{"compound": "Fe₂MnAl", "space_group": "F-43m", "method": "r²SCAN", "volume of the unit cell [Å³]": 201.3, "number of atoms in the cell": 16}
{"compound": "MgGeN2", "space_group": "P3m1", "method": "PET-OMat-S (machine-learned potential)", "cell volume V (Z = 1) [Å³]": 49.33, "volume per atom [Å³]": 12.33}
{"compound": "LiMn₂F₆", "space_group": "P4₂/mnm", "method": "GGA-PBE", "cell volume [Å³]": 214.6, "number of atoms in the cell": 18}
{"compound": "ordered In₀.₇₅Ga₀.₂₅Te", "space_group": "I-42m", "method": "MACE-MPA-0 (machine-learned potential)", "conventional cell volume [Å³]": 523.6, "number of atoms in the cell": 16}